Zn5CdO6 (Cm), O-site N (site 5 of 6), 8.33% N / r2SCAN meta-GGA / lattice parameter a: 17.13 Å / lattice parameter b: 3.290 Å / c lattice constant: 5.668 Å / average of the 4 shortest interatomic distances from the doping site: 1.955 Å / atomic volume change ΔΩ/Ω0: 0.086 %
Zn4BeS3Te2 (11-20) (R3m), 7.9 Å film / r2SCAN+rVV10+SOC (remark: doubtful: it includes the strain energy of another functional's geometry) / surface formation energy: 0.30 J m-2